Simulation summary

## Mo2Ta2C3 [No. 12]
PET-OMat-S (machine-learned potential) results
conventional cell volume: 167.7 Å³
number of atoms in the cell: 14

## Mg8Rh2Pt3Sn3 [Pm-3m]
r2SCAN meta-GGA results
conventional cell volume: 279.4 Å³
number of atoms in the cell: 16
volume per atom: 17.46 Å³

## Hg2Cd2ZnTe5 [No. 119]
r2SCAN meta-GGA results
conventional cell volume: 678.8 Å³
number of formula units Z: 2

## Na5ReO6 [No. 12]
DFT (PBEsol) results
conventional cell volume (Z = 2): 288.2 Å³

## BaCdCl4 [No. 88]
r2SCAN+rVV10 results
conventional cell volume (Z = 4): 702.0 Å³
volume per atom: 29.25 Å³

## FeNb3Se6 [P6322]
r2SCAN meta-GGA results
conventional cell volume (Z = 2): 407.6 Å³

## ZrTaC2 [No. 164]
OFR2 results
conventional cell volume (12 atoms): 143.4 Å³

## CaCu2Se2 [No. 164]
HISS+SOC results
conventional cell volume (5 atoms): 99.58 Å³